First-principles data

With r2SCAN with HSE06 band edges, we obtain for a substitutional chlorine impurity at the sulfur site in 8H-zinc(II) sulfide (2b site (1/3, 2/3, 0.84), under the growth conditions most favorable for the defect) a formation energy at the VBM for charge state +1 of -1.43 eV, a formation energy at the VBM for charge state 0 of 1.91 eV and a formation energy at the VBM for charge state -1 of 5.27 eV.
With r2SCAN+rVV10 with HSE06 band edges, we obtain for a substitutional oxygen impurity at the phosphorus site in orthorhombic BaCaZnP$_2$ (Cmc2$_1$) (lattice site 4a (0 0.45 0.51), growth environment most favourable for its incorporation) a formation energy at the VBM for charge state +1 of 0.98 eV, a formation energy at the VBM for charge state 0 of 2.16 eV and a formation energy at the VBM for charge state -1 of 4.06 eV.
With r2SCAN+rVV10 with HSE06 band edges, we obtain for Al on Mg's site in MgCd4S5 (I-4) (in the growth that favours it most) a formation energy at the VBM for charge state +1 of -2.12 eV and a formation energy at the VBM for charge state 0 of 0.43 eV.
Calculations on a substitutional silicon impurity at the aluminum site in B1 aluminium nitride (in the growth limit that most favours this defect) with r2SCAN with HSE06 band edges yield a formation energy at the VBM for charge state +1 of -1.02 eV and a formation energy at the VBM for charge state -1 of 9.70 eV.